DFT results

Y$_{3}$NaSiS$_{7}$ (P6$_{3}$) was studied in DFT-r2SCAN, where its vibrational entropy at 50 K equals 23 J/(mol K), its vibrational entropy at 100 K equals 91 J/(mol K), its vibrational entropy at 200 K equals 226 J/(mol K), its vibrational entropy at 298 K equals 326 J/(mol K), its vibrational entropy at 600 K equals 522 J/(mol K) and its vibrational entropy at 1000 K equals 672 J/(mol K). Within PBEsol+DMFT, NbTa$_{2}$VC$_{4}$ (Pmmm) is found to have an electronic specific heat coefficient of 8.696 mJ/(mol K²).